- YScNiCu [F-43m]: r2SCAN Y 4d PDOS at EF (states/eV/Y atom) 0.73, Sc 3d PDOS at EF (states/eV/Sc atom) 0.76, Ni 3d PDOS at EF (states/eV/Ni atom) 0.51, Cu 3d PDOS at EF (states/eV/Cu atom) 0.12
- HfZrTiNi3PdAs4 [Pm, No. 6]: r2SCAN Hf 5d PDOS at EF (states/eV/Hf atom) 0.19, Zr 4d PDOS at EF (states/eV/Zr atom) 0.21, Ti 3d PDOS at EF (states/eV/Ti atom) 0.34, Ni 3d PDOS at EF (states/eV/Ni atom) 0.14, Pd 4d PDOS at EF (states/eV/Pd atom) 0.075, As 4s PDOS at EF (states/eV/As atom) 0.004